crystal; space group; case; theory; result
BaMnO₂Br; Cmcm; for T = 300 K; r2SCAN+U; "lattice thermal conductivity κL in the a direction 3.9 W/m-K; κ_lat (b axis) 1.4 W/m-K; lattice thermal conductivity κl in the c direction 9.5 W/m-K"
Ba₃Mo₂O₉; R-3c; for T = 300 K; r²SCAN; "lattice thermal conductivity κL in the a direction 1.1 W/m-K; κ_lat (b axis) 1.1 W/m-K; lattice thermal conductivity κl in the c direction 1.4 W/m-K"
SrZnNi(PO₄)₂; P-1; for T = 600 K; r2SCAN+U; "lattice thermal conductivity κL in the a direction 1.8 W/m-K; κ_lat (b axis) 1.5 W/m-K; lattice thermal conductivity κl in the c direction 1.5 W/m-K"
Zr2FePdSb2; I-42d; at 600 K; r²SCAN; "lattice contribution to the thermal conductivity 5.0 W/m-K; κL (isotopically pure) 5.0 W/m-K; κL at 100 nm grain size 3.7 W/m-K; thermal diffusivity due to phonons 2.5 mm²/s; heat capacity at constant volume (Cv) 2.03 MJ/(m³ K); heat-capacity-weighted anharmonic linewidth (% of frequency) 1.2"
Zn2TeSe; R3m; at 300 K; r2SCAN+rVV10; "lattice contribution to the thermal conductivity 12 W/m-K; κL (isotopically pure) 13 W/m-K; κL at 100 nm grain size 6.0 W/m-K; thermal diffusivity due to phonons 7.7 mm²/s; heat capacity at constant volume (Cv) 1.57 MJ/(m³ K); heat-capacity-weighted anharmonic linewidth (% of frequency) 1.1"
Sr₃MgGeN₄; Pnna; for T = 600 K; r²SCAN; "lattice contribution to the thermal conductivity 2.1 W/m-K; κL (isotopically pure) 2.1 W/m-K; κL at 100 nm grain size 1.7 W/m-K; thermal diffusivity due to phonons 0.87 mm²/s; heat capacity at constant volume (Cv) 2.39 MJ/(m³ K); heat-capacity-weighted anharmonic linewidth (% of frequency) 4.2"
Gd₃FeAlS₇; P6₃; for T = 300 K; r²SCAN; "lattice contribution to the thermal conductivity 0.72 W/m-K; κL (isotopically pure) 0.73 W/m-K; κL at 100 nm grain size 0.62 W/m-K; thermal diffusivity due to phonons 0.40 mm²/s; heat capacity at constant volume (Cv) 1.80 MJ/(m³ K); heat-capacity-weighted anharmonic linewidth (% of frequency) 7.0"
ruarsite (RuAsS); -; for T = 600 K; r²SCAN; "lattice contribution to the thermal conductivity 15 W/m-K; κL (isotopically pure) 16 W/m-K; κL at 100 nm grain size 9.4 W/m-K; thermal diffusivity due to phonons 6.2 mm²/s; heat capacity at constant volume (Cv) 2.46 MJ/(m³ K); heat-capacity-weighted anharmonic linewidth (% of frequency) 0.69"